a-Si$_{0.76}$B$_{0.24}$O$_{0.94}$N$_{0.63}$
functional: r2SCAN+rVV10
remark: a learned potential made the glass
longitudinal wave velocity: 7.37 km/s
shear sound velocity: 4.19 km/s